## Ba2Pd6AlP (R-3m)
r²SCAN results
E_above_hull: 40 meV per atom
cohesive energy: 4.34 eV/atom
DOS at EF: 0.10 per eV per atom
unenhanced Sommerfeld coefficient γ: 2.4 mJ/(mol K²)
ρ_calc: 7.62 g/cc

## Nb₂Ni₂Sn (P4₂/mnm)
r²SCAN results
E_above_hull: 17 meV per atom
cohesive energy: 5.34 eV/atom
DOS at EF: 0.76 per eV per atom
unenhanced Sommerfeld coefficient γ: 8.95 mJ/(mol K²)
ρ_calc: 9.15 g/cc
DFT+SOC formation energy: -0.255 eV/atom

## Ti3MnPd12 (P4/mmm)
r²SCAN results
E_above_hull: 0.0 meV per atom
cohesive energy: 4.76 eV/atom
DOS at EF: 0.30 per eV per atom
unenhanced Sommerfeld coefficient γ: 11.4 mJ/(mol K²)
ρ_calc: 10.35 g/cc

## TiCuGa₂ (C2/m)
PBEsol+DMFT results
linear specific heat coefficient γ: 4.432 mJ/(mol K²)